Calculated properties

MS2 run on Hf2CoNi2Si4 in Imm2 finished: unit-cell volume = 273.5 Å³, number of formula units Z = 2
revPBE+D3 run on Y-124 (Y-124) finished: unit-cell volume (30 atoms) = 404.1 Å³
DFT-PBEsol run on HgGeSb₂ in #160 finished: unit-cell volume (hexagonal axes) = 379.6 Å³, number of formula units Z = 3
DFT-PBEsol run on Ga₂Li₂Se₃Te in #5 finished: unit-cell volume (16 atoms) = 391.8 Å³
DFT-PBEsol run on AlIn₇As₆Sb₂ in #6 finished: unit-cell volume (16 atoms) = 464.9 Å³, volume per atom = 29.06 Å³
MACE-MPA-0 (machine-learned potential) run on epsilon-Cu3Sn in Pmmn finished: unit-cell volume (8 atoms) = 115.4 Å³
MS0 run on Pb2SnSiP4 in I-4 finished: unit-cell volume (16 atoms) = 405.6 Å³
DFT-PBEsol run on AlInPd₂Ba in #129 finished: unit-cell volume (Z = 2) = 221.2 Å³, volume per atom = 22.12 Å³
PET-MAD-S 1.6 (machine-learned potential) run on Al₃Ga₃Pt₄La₂ in #191 finished: unit-cell volume = 222.4 Å³, number of atoms in the cell = 12, volume per atom = 18.53 Å³
DFT (r2SCAN) run on Sc4NbCo5 in P4/mmm finished: unit-cell volume (Z = 1) = 154.2 Å³
r2SCAN+rVV10 run on NaAl2F7 in Pmmn finished: unit-cell volume (20 atoms) = 234.2 Å³, volume per atom = 11.71 Å³
DFT (LDA) run on WLuN₃ in #15 finished: unit-cell volume = 566.8 Å³, number of atoms in the cell = 40
MACE-MPA-0 (machine-learned potential) run on MoZrO₄ in #141 finished: unit-cell volume = 265.8 Å³, number of formula units Z = 4
PBE+U run on FeVO4 in I-4 finished: unit-cell volume (Z = 2) = 281.6 Å³
MACE-MPA-0 (machine-learned potential) run on sulvanite VCu₃S₄ finished: unit-cell volume (8 atoms) = 160.9 Å³, volume per atom = 20.11 Å³
MS2 run on cubic perovskite strontium stannate finished: unit-cell volume (5 atoms) = 67.26 Å³